DFT results

When Ge4 Si3 Sn5 (P3m1, No. 156) is calculated with SCAN+rVV10, the formation energy from the elements is 0.2 eV/atom.
We ran r2SCAN meta-GGA on Hf3CN2 (Immm) and found that its formation energy from the elements is -1.7 eV/atom.